rock-salt BaS (#225) by PBEsol → relative permittivity ε_r (electronic contribution, averaged over directions) 4.997, directionally averaged long-wavelength refractive index 2.236, n_e − n_o 0.000; vs experimental value: electronic permittivity 4.5 (rock-salt), refractive index 2.155 (at 589 nm, 298 K)
BaSrTi2O6 (#25), 9 GPa by PBEsol → relative permittivity ε_r (electronic contribution, averaged over directions) 6.497, directionally averaged long-wavelength refractive index 2.549; vs experimental value: Ba0.5Sr0.5TiO3 (alloy, Pm-3m): electronic permittivity 5.72 (298 K, square of refractive index, film deposited at 40% OMR, refractive index squared), refractive index 2.45 (film, at 470 nm, 298 K)
Cs2GeF6 (#225) by PBE → relative permittivity ε_r (electronic contribution, averaged over directions) 2.018, directionally averaged long-wavelength refractive index 1.420, n_e − n_o 0.000
HgBeS2 (#160) by PBEsol (remark: doubtful) → relative permittivity ε_r (electronic contribution, averaged over directions) 7.810, directionally averaged long-wavelength refractive index 2.795
α-AlF3 by PBE → relative permittivity ε_r (electronic contribution, averaged over directions) 1.933, directionally averaged long-wavelength refractive index 1.390, n_e − n_o 0.001; vs experimental value: refractive index 1.38 (average index)
Cu4I3Br (#215) by PBEsol (remark: doubtful) → relative permittivity ε_r (electronic contribution, averaged over directions) 6.661, directionally averaged long-wavelength refractive index 2.581
rutile TiO2 (#136) by PBE → relative permittivity ε_r (electronic contribution, averaged over directions) 7.924, directionally averaged long-wavelength refractive index 2.815; vs experimental value: electronic permittivity 7.37 (rutile, weighted mean over directions), refractive index 2.903 (rutile, at 589 nm, higher of two principal indices)
KCuTe (#129) by PBEsol (remark: doubtful) → relative permittivity ε_r (electronic contribution, averaged over directions) 8.399, directionally averaged long-wavelength refractive index 2.898